DFT results

Within HSE06 hybrid DFT, C2CsS6Sc (No. 148) is found to have a theoretical smallest direct gap of 2.233 eV. Pb4Se2SnTe3 (No. 160) (ε_biax = -3% in the (0001) plane) was studied in r2SCAN meta-GGA (remark: doubtful: the gap is so narrow that the bands may be crossed or inverted), where its theoretical smallest direct gap equals 0.528 eV.